Calculated properties

Compound & Symmetry & Theory & Electron effective mass m* [mₑ] \\
\hline
CaInAlS4 & Cmcm & r²SCAN & 0.32 \\
ThAg$_{2}$Rb$_{2}$S$_{4}$ & C2/m, No. 12 & r²SCAN+rVV10 & 0.78 \\
AlRbC$_{2}$O$_{6}$ & R$\bar{3}$, No. 148 & GGA-PBEsol & 1.40 \\
Sr2ZnF6 & Cmce & r²SCAN & 0.65 \\